DFT results

With r²SCAN+D4 with the gap of HSE06, we obtain for molybdenite (MoS<sub>2</sub>) (P6<sub>3</sub>/mmc) (remark: the shortest wavelength that was tried) a minimum wavelength for anomalous GVD in a waveguide of 938 nm.